When tetragonal SrNb4O6(001) deposited on hexagonal KSnAs(10-10) is calculated with r2SCAN+rVV10 with HSE06 band edges (remark: this method failed a lab check: a barrier's change between two metals on one substrate), the electron barrier is 0.91 eV and the hole barrier is -0.05 eV.

When 1L-MoSe2 supported on AuAl2(111) is calculated with r2SCAN+rVV10 with HSE06 band edges (remark: this method failed a lab check: a barrier's change between two contacts, against spectra), the electron barrier is 0.653 eV and the hole barrier is 1.15 eV.

We ran r2SCAN with hybrid band edges on amorphous Al0.5Si0.5O1.27N0.32 on InAlAs2 (remark: a learned potential made the glass; this method failed its lab check) and found that its electron barrier is 2.315 eV and its hole barrier is 3.218 eV.

When Mo(110) on LaScO3(100) (orthorhombic perovskite structure) is calculated with r2SCAN+rVV10 with HSE06 band edges, the electron barrier is 1.61 eV.

We ran r2SCAN+rVV10 with HSE06 band edges on cubic Pt(110) deposited on tetragonal AgGaS2(101) (remark: this method failed a lab check: a barrier's change between two metals on one substrate) and found that its electron barrier is 1.31 eV and its hole barrier is 0.96 eV.

When cubic Ta(100) deposited on orthorhombic LaYO3(100) is calculated with r2SCAN+rVV10 with HSE06 band edges (remark: this method failed a lab check: a barrier's change between two metals on one substrate), the electron barrier is 1.89 eV and the hole barrier is 4.46 eV.

We ran r2SCAN+rVV10 with HSE06 band edges on Pnma SrRuO3(100) on P42/mnm SnO2(100) (remark: this method failed a lab check: a barrier's change between two metals on one substrate) and found that its electron barrier is 0.00172 eV and its hole barrier is 2.85 eV.

We ran r2SCAN with HSE06 band edges on a RhPb contact on 3C-SiC(100) (remark: this method failed its lab check) and found that its electron barrier is 0.78 eV and its hole barrier is 1.45 eV.

We ran r2SCAN with HSE06 band edges on C49-TiSi2 on InAlP2(110) (remark: this method failed a lab check: a barrier's change between two contacts on one III–V crystal; this method failed a lab check: a barrier's change between two nitrides or other such compounds on Si or Ge) and found that its electron barrier is 0.89 eV and its hole barrier is 1.34 eV.

We ran r2SCAN with HSE06 band edges on an YB12 contact on AlN(0001) (remark: this method failed its lab check) and found that its electron barrier is 4.04 eV and its hole barrier is 1.57 eV.

When a W contact on InGaAs2(001) is calculated with r2SCAN with HSE06 band edges (remark: this method failed a lab check: a barrier's change between two contacts on one III–V crystal; this method failed a lab check: a barrier's change between two nitrides or other such compounds on Si or Ge), the electron barrier is -0.0969 eV and the hole barrier is 0.616 eV.

When Fm-3m Ag(110) on Cmcm BaPdS2(110) is calculated with r2SCAN+rVV10 with HSE06 band edges (remark: this method failed a lab check: a barrier's change between two metals on one substrate), the electron barrier is 0.0913 eV and the hole barrier is 1.11 eV.

When cubic RuAl(100) deposited on hexagonal InGaO3(11-20) is calculated with r2SCAN+rVV10 with HSE06 band edges (remark: this method failed a lab check: a barrier's change between two metals on one substrate), the electron barrier is 0.237 eV and the hole barrier is 3.06 eV.

We ran r2SCAN+rVV10 with HSE06 band edges on 1L-WSe2 supported on Td-MoTe2 (remark: this method failed a lab check: a barrier's change between two contacts, against spectra) and found that its electron barrier is 1.192 eV and its hole barrier is 0.557 eV.

When cubic TiTc(110) deposited on orthorhombic InBr(010) is calculated with r2SCAN+rVV10 with HSE06 band edges (remark: this method failed a lab check: a barrier's change between two metals on one substrate), the electron barrier is 0.02 eV and the hole barrier is 1.29 eV.

When 1L-h-BN supported on Rh(110) is calculated with r2SCAN+rVV10 with HSE06 band edges, the electron barrier is 2.322 eV and the hole barrier is 3.299 eV.